TaSn<sub>3</sub>S<sub>4</sub>Se<sub>4</sub> (Pm) was studied in r²SCAN, where its near-Fermi-level density of states (DOS, window half-width ≈ 0.4 eV) equals 0.215 states/eV per atom.
TiV2Mo (Immm) was studied in GGA-PBEsol, where its near-Fermi-level density of states (DOS, window half-width ≈ 0.4 eV) equals 1.344 states/eV per atom.
Within HISS, Zr<sub>3</sub>SSe<sub>4</sub>Te (P3m1) (remark: doubtful: the average over energy may be far from the value at the Fermi level itself, and can even change the other way) is found to have a near-Fermi-level density of states (DOS, window half-width ≈ 0.4 eV) of 0.083 states/eV per atom.
Within rev-vdW-DF2, ReWSe<sub>4</sub> (P-3m1) is found to have a near-Fermi-level density of states (DOS, window half-width ≈ 0.4 eV) of 0.543 states/eV per atom.
An iodine-on-tellurium substitution in cubic AuIr<sub>2</sub>Te<sub>4</sub> (Fd-3m) (site fraction 1/32) was studied in BEEF-vdW, where its near-Fermi-level density of states (DOS, window half-width ≈ 0.4 eV) equals 0.369 states/eV per atom.
Within DFT-LDA, Ti3C2P (P63/mmc) is found to have a near-Fermi-level density of states (DOS, window half-width ≈ 0.4 eV) of 0.395 states/eV per atom.
Cu<sub>3</sub>Al (P6<sub>3</sub>/mmc) was studied in WC, where its near-Fermi-level density of states (DOS, window half-width ≈ 0.4 eV) equals 0.308 states/eV per atom.
Br<sub>Te</sub> (site 2 of 2) in Pt<sub>3</sub>SSe<sub>3</sub>Te<sub>2</sub> (Cm) (1 in 12) was studied in rev-vdW-DF2, where its near-Fermi-level density of states (DOS, window half-width ≈ 0.4 eV) equals 0.310 states/eV per atom.
ordered Ba<sub>0.5</sub>Sr<sub>0.5</sub>Rh<sub>3</sub>Zn<sub>2</sub> (P6/mmm) was studied in GGA-PBEsol, where its near-Fermi-level density of states (DOS, window half-width ≈ 0.4 eV) equals 1.073 states/eV per atom, its shear modulus (VRH average) equals 52.22 GPa, its Hill-averaged Young's modulus equals 137.9 GPa, its second-order elastic constant C<sub>11</sub> equals 180.9 GPa, its second-order elastic constant C<sub>12</sub> equals 97.21 GPa and its second-order elastic constant C<sub>13</sub> equals 91.76 GPa.
In3S4 (I41/amd) was studied in r²SCAN, where its near-Fermi-level density of states (DOS, window half-width ≈ 0.4 eV) equals 0.324 states/eV per atom.
Neutral Sn<sub>i</sub> in Ca<sub>3</sub>Sn (P6<sub>3</sub>/mmc) (24-atom cell) was studied in SG4, where its near-Fermi-level density of states (DOS, window half-width ≈ 0.4 eV) equals 0.443 states/eV per atom.
Within vdW-DF-cx, Sc<sub>6</sub>Zn<sub>6</sub>SnSi<sub>2</sub> (C2/m) is found to have a near-Fermi-level density of states (DOS, window half-width ≈ 0.4 eV) of 0.691 states/eV per atom.
Within r²SCAN, ZrPdSi (P31m) is found to have a near-Fermi-level density of states (DOS, window half-width ≈ 0.4 eV) of 0.454 states/eV per atom.
Neutral Al<sub>i</sub> in Mg<sub>14</sub>CuAl (P-6m2) (48-atom cell) was studied in HSE, where its near-Fermi-level density of states (DOS, window half-width ≈ 0.4 eV) equals 0.325 states/eV per atom.
HfIrRh<sub>2</sub> (P4/mmm) was studied in GGA-PBEsol, where its near-Fermi-level density of states (DOS, window half-width ≈ 0.4 eV) equals 0.846 states/eV per atom.
Mg<sub>2</sub>ZrTaN<sub>4</sub> (P2/m) was studied in DFT-LDA, where its near-Fermi-level density of states (DOS, window half-width ≈ 0.4 eV) equals 0.208 states/eV per atom.
CaAuAgSiGe (C222<sub>1</sub>) was studied in vdW-DF2, where its near-Fermi-level density of states (DOS, window half-width ≈ 0.4 eV) equals 0.349 states/eV per atom and its enthalpy of mixing ΔH<sub>mix</sub> from the I-4m2 end members CaAuAgGe<sub>2</sub> and CaAuAgSi<sub>2</sub> equals 4.654 meV per atom.
Within AM05, Ti substituting for Ca (17-fold site) in CaSi3 (I4/mmm) (1 in 16) is found to have a near-Fermi-level density of states (DOS, window half-width ≈ 0.4 eV) of 0.367 states/eV per atom.
Within r²SCAN+rVV10, Sb<sub>Pb</sub> in Ba<sub>3</sub>ScPb<sub>2</sub>O<sub>9</sub> (P-3m1) (1 in 4) is found to have a near-Fermi-level density of states (DOS, window half-width ≈ 0.4 eV) of 0.554 states/eV per atom.
Within GGA-PBEsol, Ge<sub>Pd</sub> in Cu3Au-type PdCu<sub>3</sub> (1 in 8) is found to have a near-Fermi-level density of states (DOS, window half-width ≈ 0.4 eV) of 0.322 states/eV per atom.
Within GGA-PBEsol, ordered Si<sub>1.5</sub>Ge<sub>0.5</sub>C (Cm) is found to have a near-Fermi-level density of states (DOS, window half-width ≈ 0.4 eV) of 0.137 states/eV per atom.
Au12Zn3Cu (Im-3m) (+2.4% biaxial strain in the (001) plane, other dimensions held) was studied in r²SCAN (remark: doubtful: the k-mesh, or the interpolation on it, may be too coarse), where its near-Fermi-level density of states (DOS, window half-width ≈ 0.4 eV) equals 0.313 states/eV per atom.
Within r²SCAN, YbFe2Ge2 (I4/mmm) (remark: doubtful) is found to have a near-Fermi-level density of states (DOS, window half-width ≈ 0.4 eV) of 2.394 states/eV per atom and a spin polarization P close to the Fermi level of -0.22 %.
Pd5Au7 (C2/m) was studied in mBEEF, where its near-Fermi-level density of states (DOS, window half-width ≈ 0.4 eV) equals 0.663 states/eV per atom.